{"compound": "La3Ni3RhGe4", "space_group": "Immm", "system": "random alloy", "method": "r2SCAN", "mean nearest-neighbour Ni–Ge distance [Å]": 2.40, "mean nearest-neighbour Rh–Ge distance [Å]": 2.50}